DFT results

Formula  Symmetry  Case  Theory  Result  expt.
CuRhSe4  P2_1/c  -  DFT-r2SCAN  mass per unit volume 7.09 g/cm3; cohesive energy of the solid 3.58 eV atom⁻¹; DOS at the Fermi level 0.314 per eV per atom  -
Sb2Si3O9  P6_3/m  -  r2SCAN+rVV10  mass per unit volume 4.18 g/cm3; energy above the convex hull of competing phases -4 meV atom⁻¹; cohesive energy of the solid 5.75 eV atom⁻¹  -
CdBO2F  Cmc2_1  -  DFT-r2SCAN  mass per unit volume 4.35 g/cm3; energy above the convex hull of competing phases 75 meV atom⁻¹; cohesive energy of the solid 5.02 eV atom⁻¹  -
CaTh2Cu2P4  R-3m  -  DFT-r2SCAN  mass per unit volume 6.52 g/cm3; energy above the convex hull of competing phases 22 meV atom⁻¹; cohesive energy of the solid 5.13 eV atom⁻¹  -
protactinium(V) oxide  Ima2  -  r2SCAN+rVV10  mass per unit volume 10.55 g/cm3; cohesive energy of the solid 7.86 eV atom⁻¹  Pa2O5 (cubic fluorite-related, Fm-3m): density = 11.14 g/cm³
BaBiPo3  P2_1/m  spin polarization neglected  r2SCAN+rVV10  mass per unit volume 8.34 g/cm3; cohesive energy of the solid 3.22 eV atom⁻¹; DOS at the Fermi level 0.256 per eV per atom  -
lithium metagermanate  C2/m  -  DFT-r2SCAN  mass per unit volume 4.45 g/cm3; cohesive energy of the solid 4.73 eV atom⁻¹  Li2GeO3 (Cmc21): density = 3.5 g/cm³ (single crystal, 293 K, ultrasonic velocity)
TiRu2Zn  Fm-3m  -  DFT-r2SCAN  mass per unit volume 9.45 g/cm3; energy above the convex hull of competing phases 101 meV atom⁻¹; cohesive energy of the solid 5.06 eV atom⁻¹; DOS at the Fermi level 1.35 per eV per atom  -
FeCuAl2  I4/mmm  -  DFT-r2SCAN  mass per unit volume 5.63 g/cm3; cohesive energy of the solid 4.14 eV atom⁻¹; DOS at the Fermi level 0.322 per eV per atom  -
(As4O6)(P4O9)  R3  -  r2SCAN+D4  mass per unit volume 3.24 g/cm3; energy above the convex hull of competing phases 186 meV atom⁻¹  -
Rh2ZrIn  Fm-3m  -  DFT-PBE  mass per unit volume 9.90 g/cm3; cohesive energy of the solid 5.71 eV atom⁻¹; DOS at the Fermi level 1.07 per eV per atom  -
CoVO3  P-1  -  r2SCAN+U  mass per unit volume 5.21 g/cm3; energy above the convex hull of competing phases 15 meV atom⁻¹  -
AcCuS2  P2_1/c  -  DFT-r2SCAN  mass per unit volume 6.20 g/cm3; energy above the convex hull of competing phases -16 meV atom⁻¹; cohesive energy of the solid 5.02 eV atom⁻¹  -
B2 ScPt  -  -  DFT-r2SCAN  mass per unit volume 11.25 g/cm3; energy above the convex hull of competing phases 15 meV atom⁻¹; cohesive energy of the solid 6.16 eV atom⁻¹; DOS at the Fermi level 0.54 per eV per atom  -
ScCuSn  F-43m  -  DFT-PBEsol  mass per unit volume 6.487 g/cm3; average nearest-neighbor distance 2.663 Å; length of lattice vector a 6.150 Å; avg. NN distance at the Cu site (8 neighbors) 2.663 Å  -
Cs3AgTe2  Cmcm  -  DFT-PBE  mass per unit volume 4.47 g/cm3; energy above the convex hull of competing phases 62 meV atom⁻¹; cohesive energy of the solid 2.35 eV atom⁻¹  -
alpha-germanium monoselenide  Pnma  -  r2SCAN+D4  mass per unit volume 5.25 g/cm3; energy above the convex hull of competing phases 18 meV atom⁻¹  density = 5.529 g/cm³ (orthorhombic)
FeOI  Pmmn  -  r2SCAN+rVV10  mass per unit volume 5.40 g/cm3; energy above the convex hull of competing phases 62 meV atom⁻¹; cohesive energy of the solid 4.10 eV atom⁻¹  -
lanthanum dioxycarbonate  Ama2  -  DFT-r2SCAN  mass per unit volume 5.33 g/cm3; energy above the convex hull of competing phases 23 meV atom⁻¹; cohesive energy of the solid 6.74 eV atom⁻¹  -
MnReCl6  P-31m  -  r2SCAN+U  mass per unit volume 3.44 g/cm3; energy above the convex hull of competing phases 39 meV atom⁻¹  -
HfSeS2  P2_1/m  -  r2SCAN+rVV10  mass per unit volume 6.12 g/cm3; energy above the convex hull of competing phases 77 meV atom⁻¹; cohesive energy of the solid 5.16 eV atom⁻¹  -
Zr2V2MoSn  Cmcm  -  DFT-PBE  mass per unit volume 7.54 g/cm3; energy above the convex hull of competing phases 110 meV atom⁻¹; cohesive energy of the solid 5.63 eV atom⁻¹; DOS at the Fermi level 1.35 per eV per atom  -
copper trifluoride  R-3c  -  DFT-r2SCAN  mass per unit volume 4.53 g/cm3; cohesive energy of the solid 3.30 eV atom⁻¹  -
GeIBr  Pmmn  -  rev-vdW-DF2  mass per unit volume 4.70 g/cm3  -